## Ba2SrIr in Cmcm
r²SCAN+rVV10 results
energy above the convex hull: 62 meV/atom
E$_{coh}$: 3.63 eV/atom
electronic density of states at the Fermi level N(E$_F$): 0.63 per eV per atom
bare Sommerfeld coefficient: 5.92 mJ/(mol K²)
ρ$_{calc}$: 5.87 g/cm^3
formation energy per atom including spin-orbit coupling: -0.110 eV/atom

## orthorhombic Gd$_2$Au in Pnma
r2SCAN meta-GGA results
energy above the convex hull: 0.0 meV/atom
E$_{coh}$: 4.44 eV/atom
electronic density of states at the Fermi level N(E$_F$): 0.74 per eV per atom
bare Sommerfeld coefficient: 5.25 mJ/(mol K²)
ρ$_{calc}$: 10.46 g/cm^3
formation energy per atom including spin-orbit coupling: -0.650 eV/atom